Crystal & Space group & Method & Result \\
\hline
Ti3Zr3Au2 & R32 & PET-MAD-S 1.6 (machine-learned potential) & volume of the conventional unit cell (hexagonal axes) 451.4 Å³; number of formula units Z 3 \\
MoZn & P21/m & r2SCAN meta-GGA & volume of the unit cell 58.89 Å³; number of atoms in the cell 4 \\
Mn7Co & R-3m & MEAM (force field) & cell volume (hexagonal axes) 291.6 Å³; number of atoms in the cell 24 \\
Ru2MnSb & Fm-3m & r2SCAN+rVV10 & cell volume V 237.3 Å³; number of formula units Z 4 \\
NbAsBr & C2/m & r2SCAN+D4 & volume of the unit cell 296.2 Å³; number of formula units Z 4; volume per atom 24.68 Å³ \\
Na4CeAc3S8 & R-3m & r2SCAN+rVV10 & conventional cell volume (hexagonal axes) 1264 Å³; number of atoms in the cell 48 \\
Nb4WMo & P-3m1 & SG4 & unit cell volume 100.4 Å³; number of formula units Z 1 \\
Ge4P3H7 & R3 & r2SCAN meta-GGA & unit-cell volume (hexagonal axes) 764.4 Å³; number of atoms in the cell 42 \\
Sr4Ca2Se3Cl6 & C2/m & r2SCAN+rVV10 & volume of the conventional unit cell (30 atoms) 841.5 Å³ \\
Sc2AlTe & Cmcm & r2SCAN meta-GGA & volume of the unit cell 371.8 Å³; number of formula units Z 4 \\
Ti3FeC & Cmcm & r2SCAN meta-GGA & unit-cell volume 268.8 Å³; number of formula units Z 4 \\
AgScF4 & R-3m & DFT (PBE) & unit cell volume (hexagonal axes, Z = 3) 246.4 Å³ \\
ordered LaAgZn0.5Hg0.5Ga2 & C222 & r2SCAN+SOC & cell volume (20 atoms) 418.6 Å³ \\
NaIn2GaF6 & Fm-3m & r2SCAN meta-GGA & unit cell volume 592.0 Å³; number of formula units Z 4 \\
HgIn & R-3m & DFT (PBE) & cell volume V (hexagonal axes, Z = 3) 163.8 Å³ \\
ZrMoN2 & Pnma & r2SCAN meta-GGA & unit cell volume (Z = 4) 176.3 Å³ \\
Al3Si & Pmma & r2SCAN meta-GGA & cell volume V (Z = 20) 1363 Å³ \\
Ni3InAl2 & P4/mmm & optB88-vdW & unit cell volume (Z = 1) 79.45 Å³ \\
FeCo4Pd3Pt3Cu & Pm & EAM (force field) & unit cell volume 155.4 Å³; number of formula units Z 1 \\
CdZn3Se3Te & P3m1 & BEEF-vdW & cell volume V 217.1 Å³; number of formula units Z 1; volume per atom 27.14 Å³ \\
ordered Cs0.5Rb1.5S & P-4m2 & r2SCAN meta-GGA & unit cell volume (6 atoms) 244.3 Å³ \\
rock salt InP & - & DFT (PBE) & unit cell volume (Z = 4) 170.1 Å³ \\
In3P2As & Imm2 & GFN1-xTB (tight binding) & volume of the conventional unit cell 324.2 Å³; number of formula units Z 2 \\
SrGa2O4 & Pmmn & PBE0 & volume of the conventional unit cell 352.5 Å³; number of formula units Z 4; volume per atom 12.59 Å³ \\